Computed values

formula & space group & functional & result \\
\hline
trigonal FeInIrS₅ & P3m1, #156 & r2SCAN+rVV10 & net magnetic moment μ 0.00 μB per atom \\
trigonal VTeS & P3m1, #156 & r2SCAN+rVV10 & cell volume per atom 22.1 Å^3/atom \\
trigonal strontium phosphide (Sr₃P₂) & P-3m1, #164 & r2SCAN+rVV10 shifted to the HSE06 gap & computed absorption edge offset above Eg 0.50 eV; direct absorption edge (α = 10 μm⁻¹) 2.21 eV; absorption coefficient at 589 nm from direct transitions 3.2 per μm; ideal solar cell efficiency η (thickness L = 0.5 μm, direct absorption) 17.0 % \\
Ba3Ce2O5Cl2 & I4/mmm & r2SCAN+U & effective mass of conduction electrons within the a–b plane 0.62 mₑ; electron effective mass along c 12 mₑ \\